First-principles data

Task: estimate the rVV10 result for Ga4Mn (Im-3m) (+2% biaxial strain parallel to (111)).
Answer: net magnetization 0.00 μB per atom

Task: estimate the DFT-r2SCAN result for PtCuAg2O4 (P2/m).
Answer: net magnetization 0.00 μB per atom